Computed values

[DFT-r2SCAN] Au4 Cu2 Pd3 (C2/m): energy above hull = 25 meV/atom, cohesive energy = 3.86 eV/atom, states at Fermi level = 0.32 per eV per atom, unenhanced Sommerfeld coefficient = 6.75 mJ/(mol K²), density = 14.8 g/cm³, formation energy with spin-orbit coupling = -0.113 eV/atom
[r2SCAN+rVV10] Ca1 P3 Sr3 (P213): energy above hull = 88 meV/atom, cohesive energy = 3.90 eV/atom, states at Fermi level = 0.90 per eV per atom, unenhanced Sommerfeld coefficient = 14.91 mJ/(mol K²), density = 3.49 g/cm³
[DFT-r2SCAN] SrAg8Se6 (R-3): energy above hull = 62 meV/atom, cohesive energy = 3.03 eV/atom, states at Fermi level = 0.50 per eV per atom, unenhanced Sommerfeld coefficient = 17.5 mJ/(mol K²), density = 7.04 g/cm³
[DFT-r2SCAN] Au4 Mg1 Sc2 Sn1 (R-3m): energy above hull = 88 meV/atom, cohesive energy = 4.05 eV/atom, states at Fermi level = 0.48 per eV per atom, unenhanced Sommerfeld coefficient = 8.96 mJ/(mol K²), density = 11.17 g/cm³, formation energy with spin-orbit coupling = -0.724 eV/atom